Computed values

Q: What does vdW-DF give for an Al$_4$Co$_2$Rh(10$\bar{1}$1) slab (space group R$\bar{3}$m, No. 166) (10.4 Å film)?
A: The work function φ is 3.91 eV.